We ran LDA on HfTiZr2O2 (Pm) (Pm order with 62% unlike pairs) (remark: doubtful: it includes the strain energy of another functional's geometry) and found that its energy relative to the Pm order with 46% unlike pairs is 6.174 meV/atom.